Simulation summary

Q: What does r²SCAN+U give for Mo1 Na2 O6 U1 [P21/c]?
A: The cell volume V is 253.4 Å³, the number of formula units Z is 2 and the volume per atom is 12.67 Å³.